DFT results

r2SCAN meta-GGA gives Ni3Al9Si (P63/mmc) a plasma frequency of 4.68 eV, a rms Fermi velocity of 5.75 ×10⁵ m/s, a resistivity times mean free path of 13.7 ×10⁻¹⁶ Ω m², a lowest plasma frequency of 4.27 eV, a highest plasma frequency of 4.87 eV and a resistivity times mean free path along best axis of 12.8 ×10⁻¹⁶ Ω m².